First-principles data

Task: estimate the r2SCAN meta-GGA result for BaAuGa2Ge (barium gold gallium germanide) (P4mm).
Answer: interband ε2 at 0.5 eV 102, interband ε2 at 0.75 eV 52, interband ε2 at 1 eV 33, interband ε2 at 1.25 eV 23, interband ε2 at 1.5 eV 19 and interband ε2 at 2 eV 13

Task: estimate the r2SCAN meta-GGA result for Pd2Au3Zn4 (C2/m).
Answer: interband ε2 at 3 eV 7.3 and interband ε2 at 5 eV 5.5

Q: What does r2SCAN meta-GGA give for ZrPt5Si (zirconium platinum silicide) (P4/mmm)?
A: The interband ε2 at 0.5 eV is 8.1, the interband ε2 at 0.75 eV is 12, the interband ε2 at 1 eV is 15, the interband ε2 at 1.25 eV is 19, the interband ε2 at 1.5 eV is 25 and the interband ε2 at 2 eV is 35.

Task: estimate the r2SCAN meta-GGA result for intermetallic AgAu5Al2 (Immm).
Answer: interband ε2 at 0.5 eV 63, interband ε2 at 0.75 eV 50, interband ε2 at 1 eV 34, interband ε2 at 1.25 eV 25, interband ε2 at 1.5 eV 20 and interband ε2 at 2 eV 13

Task: estimate the r2SCAN meta-GGA result for Ca1 Cu1 Ge1 Si2 Sr1 (Fmmm).
Answer: interband ε2 at 0.5 eV 14, interband ε2 at 0.75 eV 15, interband ε2 at 1 eV 14, interband ε2 at 1.25 eV 9.6, interband ε2 at 1.5 eV 9.4 and interband ε2 at 2 eV 13

Task: estimate the r2SCAN meta-GGA result for Mg14ZnSb (magnesium zinc antimonide) (Amm2).
Answer: interband ε2 at 0.5 eV 184, interband ε2 at 0.75 eV 124, interband ε2 at 1 eV 87, interband ε2 at 1.25 eV 51, interband ε2 at 1.5 eV 31 and interband ε2 at 2 eV 15

Q: What does r²SCAN+rVV10 give for intermetallic Sr2Au2Bi (Immm)?
A: The interband ε2 at 0.5 eV is 6.3, the interband ε2 at 0.75 eV is 6.2, the interband ε2 at 1 eV is 9.1, the interband ε2 at 1.25 eV is 12, the interband ε2 at 1.5 eV is 18 and the interband ε2 at 2 eV is 19.

Q: What does r2SCAN meta-GGA give for intermetallic Ba2Zn2Ga3 (C2/m)?
A: The interband ε2 at 3 eV is 11 and the interband ε2 at 5 eV is 4.8.

Task: estimate the r2SCAN meta-GGA result for intermetallic Mn3Rh4Sn (I4/mmm).
Answer: interband ε2 at 0.5 eV 30, interband ε2 at 0.75 eV 24, interband ε2 at 1 eV 26, interband ε2 at 1.25 eV 27, interband ε2 at 1.5 eV 26 and interband ε2 at 2 eV 19

Q: What does r2SCAN meta-GGA give for intermetallic Ca5YAg6 (Cmmm)?
A: The interband ε2 at 3 eV is 4.2 and the interband ε2 at 5 eV is 3.0.

Task: estimate the r2SCAN meta-GGA result for B2 iron monosilicide.
Answer: interband ε2 at 3 eV 18 and interband ε2 at 5 eV 7.6

Q: What does r2SCAN meta-GGA give for intermetallic Li2Rh (P6/mmm)?
A: The interband ε2 at 3 eV is 11 and the interband ε2 at 5 eV is 2.5.

Q: What does r2SCAN meta-GGA give for ordered Mg7Ga0.5Al0.5 (P-6m2)?
A: The interband ε2 at 3 eV is 3.3 and the interband ε2 at 5 eV is 0.60.

Q: What does r2SCAN meta-GGA give for Mg5Pt6Cu (Immm)?
A: The interband ε2 at 3 eV is 11 and the interband ε2 at 5 eV is 5.8.

Q: What does r2SCAN meta-GGA give for Li13Si4 (lithium silicide) (Pbam)?
A: The interband ε2 at 0.5 eV is 6.3, the interband ε2 at 0.75 eV is 8.4, the interband ε2 at 1 eV is 12, the interband ε2 at 1.25 eV is 11, the interband ε2 at 1.5 eV is 9.1 and the interband ε2 at 2 eV is 9.9.

Q: What does r2SCAN meta-GGA give for Pt8GaSi2 (platinum gallium silicide) (C2/m)?
A: The interband ε2 at 0.5 eV is 91, the interband ε2 at 0.75 eV is 36, the interband ε2 at 1 eV is 22, the interband ε2 at 1.25 eV is 17, the interband ε2 at 1.5 eV is 19 and the interband ε2 at 2 eV is 21.

Q: What does r2SCAN meta-GGA give for intermetallic Ca4IrZn3 (Pmm2)?
A: The interband ε2 at 3 eV is 6.1 and the interband ε2 at 5 eV is 3.4.

Task: estimate the r²SCAN+rVV10 result for Bi2InSe4 (R-3m).
Answer: interband ε2 at 3 eV 24 and interband ε2 at 5 eV 5.0

Task: estimate the r2SCAN meta-GGA result for intermetallic Sc2Ni2Au (P4/mbm).
Answer: interband ε2 at 0.5 eV 69, interband ε2 at 0.75 eV 45, interband ε2 at 1 eV 30, interband ε2 at 1.25 eV 29, interband ε2 at 1.5 eV 22 and interband ε2 at 2 eV 18

Task: estimate the r2SCAN meta-GGA result for intermetallic Pd3PtZn (C2/c).
Answer: interband ε2 at 3 eV 12 and interband ε2 at 5 eV 5.5

Task: estimate the r2SCAN meta-GGA result for CuRh2Se4 (copper rhodium selenide) (Fd-3m).
Answer: interband ε2 at 3 eV 11 and interband ε2 at 5 eV 6.1

Task: estimate the r²SCAN+rVV10 result for La4YSb5 (I4/m).
Answer: interband ε2 at 0.5 eV 3.7, interband ε2 at 0.75 eV 11, interband ε2 at 1 eV 12, interband ε2 at 1.25 eV 13, interband ε2 at 1.5 eV 12 and interband ε2 at 2 eV 9.6

Task: estimate the r2SCAN meta-GGA result for intermetallic YCu5In7 (Imm2).
Answer: interband ε2 at 0.5 eV 89, interband ε2 at 0.75 eV 38, interband ε2 at 1 eV 30, interband ε2 at 1.25 eV 41, interband ε2 at 1.5 eV 48 and interband ε2 at 2 eV 37

Task: estimate the r2SCAN meta-GGA result for Zr5RuSb3 (zirconium ruthenium antimonide) (P63/mcm).
Answer: interband ε2 at 0.5 eV 66, interband ε2 at 0.75 eV 43, interband ε2 at 1 eV 35, interband ε2 at 1.25 eV 29, interband ε2 at 1.5 eV 24 and interband ε2 at 2 eV 24